Computed values

[r²SCAN] MgAg8In2 (C2/m, No. 12): conventional cell volume (22 atoms) = 401.2 Å³, volume per atom = 18.23 Å³
[r²SCAN+U+rVV10] BaCrCl4 (I4/mcm, No. 140): conventional cell volume = 673.0 Å³, number of formula units Z = 4
[PET-OMat-S (machine-learned potential)] Na2AcYTe3S (Pm, No. 6): conventional cell volume = 266.5 Å³, number of formula units Z = 1, volume per atom = 33.31 Å³
[r²SCAN] Sr5CoP4 (Cmc21, No. 36): conventional cell volume = 1169 Å³, number of atoms in the cell = 40